Within DFT (LDA), rhombohedral CuCaF$_6$ (space group R$\bar{3}$) (remark: doubtful: the run may have ended in a false, metastable or unconverged electronic or spin state) is found to have a N(E) within ~0.4 eV of E$_F$ of 0.681 states/eV per atom and a maximum local spin moment of 0.001 μ_B.

Within r2SCAN+rVV10, orthorhombic Rb$_3$As$_9$P$_2$ (space group Pbcn) is found to have an E$_{form}$ of -0.33 eV/atom.

Within r2SCAN+rVV10 with HSE06 band edges, the orthorhombic Ca$_2$Sn(100)/cubic CaO(100) heterojunction is found to have a valence band offset (Ca$_2$Sn relative to CaO) of 4.23 eV and a conduction band offset (Ca$_2$Sn relative to CaO) of -0.705 eV.

tetragonal BiCeOS$_2$ (space group P4/nmm) (temperature: 300 K) was studied in r2SCAN+rVV10, where its median speed of heat-carrying phonons along the lowest-κ direction equals 1.1 km/s and its median lifetime of heat-carrying phonons along the direction of lowest thermal conductivity equals 7.9 ps.

Within DFT-r2SCAN, rhombohedral CaSr$_3$N$_2$F$_2$ (space group R$\bar{3}$m) (remark: without LO-TO splitting) is found to have a highest optical phonon frequency at Γ of 482 cm⁻¹.

orthorhombic HgAg$_2$OCl$_2$ (space group Cmc2$_1$) was studied in DFT-r2SCAN, where its E$_{form}$ equals -0.53 eV/atom.

Within r2SCAN+rVV10, orthorhombic BiSr$_3$As (space group Pmmn) is found to have a bulk/shear modulus ratio of 1.61, a longitudinal speed of sound of 3.54 km/s, a transverse elastic wave velocity v$_t$ of 2.06 km/s, an average sound velocity of 2.29 km/s, a Debye temperature (Θ$_D$) of 206 K and a κ$_{ph}$,min of 0.39 W/(m K).

Within r2SCAN+rVV10, trigonal Nb$_2$FeS$_4$ (space group P$\bar{3}$m1) is found to have a NN Fe–S separation of 2.45 Å and a NN Nb–S separation of 2.46 Å.